DFT results

## monoclinic Pd6AgAu3Sn2 (Cm)
PBEsol results
lowest zone-center optical phonon frequency (negative if imaginary): 51.77 cm-1